When orthorhombic K2P3 (Fmmm, No. 69) is calculated with r2SCAN+rVV10, the cell volume is 1114 Å³ and the number of formula units Z is 8.

When monoclinic BiSbS3 (Cm, No. 8) is calculated with rev-vdW-DF2, the cell volume V is 501.0 Å³ and the number of formula units Z is 4.

We ran vdW-DF-cx on orthorhombic SrCa2MoN4 (Pmn21, No. 31) and found that its unit cell volume is 272.8 Å³ and its number of atoms in the cell is 16.

When rhombohedral AgNiO2 (R-3m, No. 166) is calculated with r2SCAN+U, the cell volume V (hexagonal axes) is 412.6 Å³, the number of formula units Z is 9 and the volume per atom is 11.46 Å³.

We ran r2SCAN+rVV10 on NiBi3Te (P21/m) and found that its unit-cell volume (Z = 2) is 281.3 Å³.

When hexagonal WTe2 (P-6m2, No. 187) is calculated with r2SCAN+rVV10, the conventional cell volume (12 atoms) is 316.0 Å³.

We ran r2SCAN+D4 on H3IO2 (P21) and found that its conventional cell volume (12 atoms) is 180.0 Å³.

We ran AM05 on Hf4Sn2Bi3Sb3 (Fmm2) and found that its volume of the conventional unit cell (Z = 4) is 1163 Å³.

When orthorhombic CuO (Cmc21, No. 36) is calculated with DFT (PBE), the unit cell volume (8 atoms) is 92.88 Å³.

We ran DFT (PBEsol) on orthorhombic SrScO (Cmcm, No. 63) and found that its conventional cell volume (60 atoms) is 1501 Å³ and its volume per atom is 25.01 Å³.

When MgSn2Zn9O12 (P31m) is calculated with DFT (PBEsol), the unit cell volume is 307.4 Å³, the number of formula units Z is 1 and the volume per atom is 12.81 Å³.

When monoclinic Cs2KLa3Te6 (C2/m, No. 12) is calculated with PET-MAD-S 1.6 (machine-learned potential), the volume of the conventional unit cell (24 atoms) is 1012 Å³ and the volume per atom is 42.17 Å³.

We ran r2SCAN+rVV10 on orthorhombic LiCdAsO4 (Cmcm, No. 63) and found that its unit cell volume (Z = 4) is 336.0 Å³.

We ran HSE06 hybrid DFT on rhombohedral HgGa4As4Se (R3m, No. 160) and found that its volume of the unit cell (hexagonal axes, 30 atoms) is 720.6 Å³.

When bcc Mo is calculated with MEAM (force field), the unit cell volume is 31.15 Å³ and the number of atoms in the cell is 2.

We ran r2SCAN meta-GGA on orthorhombic KPt2B2 (Cmcm, No. 63) and found that its volume of the conventional unit cell is 403.0 Å³ and its number of atoms in the cell is 20.